{"compound": "monolayer GaSe on NbN(100)", "method": "r2SCAN+rVV10", "work per unit area to rigidly separate the interface [J/m²]": 0.862, "interlayer spacing at the contact [Å]": 2.78, "contact work function [eV]": 3.15, "shift of the vacuum level caused by the 2D overlayer [eV]": 0.551}
{"compound": "ordered Ta0.5Nb0.5O2", "space_group": "#109", "method": "HSE06", "volume per atom [Å³/atom]": 11.7}